Simulation summary

Cd₃Sc₃Bi₃SeS₂ in No. 8 by HSE06 -> V/N 32.1 Å^3/atom
CrTiMoO₆ in No. 102 by r2SCAN+SOC -> Cr orbital magnetic moment (spin quantization axis along c) -0.029 μB, Mo orbital magnetic moment (spin quantization axis along c) -0.050 μB, μ_orb of Cr (spins ∥ a) -0.028 μB, μ_orb of Mo (spins ∥ a) -0.039 μB
Ba₂CaPd₄In₃ in No. 115 by r2SCAN -> number of electrons in occupied 5p states per In atom 2.3, centroid of the occupied In 5p PDOS (EF = 0) -2.18 eV
(101̄0)-oriented LaYAg₂Sn₂ surface in No. 156, outermost layer Sn (out of AgSn), subsurface LaY and, on the other side, outermost layer Ag (out of AgSn), subsurface AgSn by r2SCAN -> mean E_surf 1.27 J m⁻², mean direction-averaged surface stress (tensile positive) 1.5 N/m
(112̄0)-oriented Pb₄CdS₃Se₂ surface in No. 160, 8.3 Å thick layer by LDA -> E_vac − E_VBM 5.01 eV
Ba2Ca2BiSbN in I4mm by r2SCAN+rVV10 -> Ba 5d projected DOS at the Fermi level (states/eV per Ba atom) 0.22, Ca 3d projected DOS at the Fermi level (states/eV per Ca atom) 0.13, Bi 6s projected DOS at the Fermi level (states/eV per Bi atom) 0.005, Bi 6p projected DOS at the Fermi level (states/eV per Bi atom) 0.97, Sb 5s projected DOS at the Fermi level (states/eV per Sb atom) 0.005, Sb 5p projected DOS at the Fermi level (states/eV per Sb atom) 0.79
Cu₂ScO₄ in No. 88 by r2SCAN (remark: without LO-TO splitting) -> highest-frequency Γ mode without LO–TO splitting 680 cm^-1
P63/mmc Ti2AlC(0001) on P-3m1 Ge2As2Te5(0001) by r2SCAN+rVV10 -> shortest interatomic distance across the interface 2.64 angstrom, interface dipole potential 0.54 eV
Mg₃Hf₂ZrN₆ in No. 12, temperature: 600 K by r2SCAN -> 50% thermal conductivity accumulation frequency at 100 nm grain size 106 cm^-1, 90% thermal conductivity accumulation frequency at 100 nm grain size 420 cm^-1
Bi₂MnPdO₆ in No. 146 by r2SCAN+U shifted to the HSE06 gap -> n(0) 3.29, clamped-ion dielectric permittivity ε(∞) 10.8, RI at 589 nm 3.24, optical birefringence (λ → ∞) 0.107, Δn(589 nm) 1.839, photon energy at which the direct absorption coefficient reaches 1 μm⁻¹ 1.33 eV
bct In (001) deposited on tetragonal CuBSe₂ (103) by r2SCAN+rVV10 with HSE06 band edges (remark: this method failed a lab check: a barrier's change between two metals on one substrate) -> electron barrier height 1.16 eV, hole barrier height 1.19 eV
Cs₂AgPu₃O₁₂ in No. 166 by r2SCAN -> average electron effective mass 2.10 m_0
(001)-oriented AgV₂(P₂O₇)₂ surface in No. 2, outermost layer half a plane of AgV, subsurface O by r2SCAN -> change in distance of the outermost Ag atoms from the slab midplane on relaxation -0.45 angstrom, change in distance of the outermost V atoms from the slab midplane on relaxation -0.55 angstrom
Sr₂RuH₆ in No. 225 by HSE06 -> theoretical smallest direct gap 3.69 eV, theoretical fundamental gap including spin–orbit effects 3.56 eV
LaRhSbO₆ in No. 149 by r2SCAN -> rhodium site moment 0.52 μB
BaPdPtO₆ in No. 149 by r2SCAN -> mean Bader charge on barium atoms 1.71 e, mean Bader charge on palladium atoms 1.58 e, mean Bader charge on platinum atoms 1.92 e, mean Bader charge on oxygen atoms -0.87 e